r2SCAN+rVV10 predicts that lithium thallium rhodium bromide (LiTl₂RhBr₆) in #164 has a C_v(50 K) of 131 J/(mol K), a C_v(100 K) of 191 J/(mol K), a C_v(200 K) of 230 J/(mol K), a C_v(298 K) of 240 J/(mol K), a C_v(600 K) of 247 J/(mol K) and a C_v(1000 K) of 249 J/(mol K).